DFT results

Task: estimate the r²SCAN result for rhombohedral InSn₄Te₂ (No. 160).
Answer: net magnetic moment per formula unit 0.00 μB

Q: What does PBE give for CdMnTe2 (Pmn21) (remark: not the ground state)?
A: The net magnetic moment per formula unit is 5.0 μB.

Task: estimate the HSE06 result for HoFe3C2 (P6/mmm) (remark: another spin order may be lower).
Answer: net magnetic moment per formula unit 6.77 μB

Task: estimate the r²SCAN+U+rVV10 result for trigonal Fe₂PdBr₆Cl₂ (No. 147).
Answer: net magnetic moment per formula unit 8.00 μB

Task: estimate the PBE result for orthorhombic Y₁₂Co₅Bi (No. 71).
Answer: net magnetic moment per formula unit 0.2 μB

Q: What does r²SCAN give for rhombohedral MnFeF₆ (No. 148) (remark: not the ground state)?
A: The net magnetic moment per formula unit is 9.00 μB.

Task: estimate the optB88-vdW result for tetragonal CrPt₂In (No. 123).
Answer: net magnetic moment per formula unit 0.00 μB

Task: estimate the r²SCAN+rVV10 result for NaGa5S8 (P-42m).
Answer: net magnetic moment per formula unit 0.00 μB

Task: estimate the r²SCAN result for tetragonal Li₅Sc₃ (No. 123).
Answer: net magnetic moment per formula unit 0.00 μB

Q: What does r²SCAN+rVV10 give for tetragonal lead hafnate (No. 99)?
A: The net magnetic moment per formula unit is 0.00 μB.

Task: estimate the OFR2 result for orthorhombic Mg₂ZnNiO₄ (No. 65) (remark: not the ground state).
Answer: net magnetic moment per formula unit 2.0 μB

Task: estimate the PBE result for orthorhombic CsFeWO₅ (No. 20).
Answer: net magnetic moment per formula unit 0.00 μB

Task: estimate the r²SCAN+rVV10 result for trigonal LiSn₂Se₃ (No. 164).
Answer: net magnetic moment per formula unit 0.00 μB

Task: estimate the HSE06 result for Cs2MoF6 (P-3m1).
Answer: net magnetic moment per formula unit 2.00 μB

Task: estimate the PBE result for hexagonal YMn₆Ge₆ (No. 191) (remark: other calculations of this phase find no net moment).
Answer: net magnetic moment per formula unit 11.63 μB

Task: estimate the r²SCAN+rVV10 result for rhombohedral TiSnCl₆ (No. 148).
Answer: net magnetic moment per formula unit 0.00 μB

Q: What does r²SCAN+rVV10 give for orthorhombic phosphorus oxynitride (No. 46)?
A: The net magnetic moment per formula unit is 0.00 μB.

Q: What does PBEsol give for tetragonal BaAl₄ (No. 139)?
A: The net magnetic moment per formula unit is 0.00 μB.

Q: What does r²SCAN give for tetragonal Rh₂FeSn (No. 139)?
A: The net magnetic moment per formula unit is 4.13 μB.

Q: What does r²SCAN+rVV10 give for AgCuO2 (C2/m)?
A: The net magnetic moment per formula unit is 0.00 μB.

Q: What does r²SCAN give for Ag2Mn2GeS6 (C2/m)?
A: The net magnetic moment per formula unit is 0.00 μB.

Q: What does r²SCAN+rVV10 give for orthorhombic K₃WP₃ (No. 62)?
A: The net magnetic moment per formula unit is 0.00 μB.

Task: estimate the r²SCAN+rVV10 result for Pr2CF2 (P-3m1) (remark: 4f moments left out).
Answer: net magnetic moment per formula unit 0.00 μB

Q: What does PBE give for rhombohedral MnFe₂Co (No. 166) (remark: doubtful; another spin order may be lower)?
A: The net magnetic moment per formula unit is 3.86 μB.

Q: What does r²SCAN give for SrSn2 (P-3m1)?
A: The net magnetic moment per formula unit is 0.00 μB.

Q: What does r²SCAN give for cubic Sn₄P₃S (No. 221)?
A: The net magnetic moment per formula unit is 0.00 μB.

Q: What does r²SCAN give for hexagonal GdFe₄B (No. 191)?
A: The net magnetic moment per formula unit is 1.36 μB.

Q: What does HSE06 give for tetragonal Cu₂MgSnTe₄ (No. 121)?
A: The net magnetic moment per formula unit is 0.00 μB.

Task: estimate the r²SCAN result for monoclinic Ca₃CdTe₄O₁₆ (No. 3).
Answer: net magnetic moment per formula unit 0.00 μB

Task: estimate the r²SCAN+U result for orthorhombic Mn₃VO₆ (No. 36).
Answer: net magnetic moment per formula unit 0.00 μB

Q: What does r²SCAN give for BiTa3O9 (Pnma)?
A: The net magnetic moment per formula unit is 0.00 μB.

Q: What does LDA give for Cs2KCrF6 (Fm-3m)?
A: The net magnetic moment per formula unit is 3.0 μB.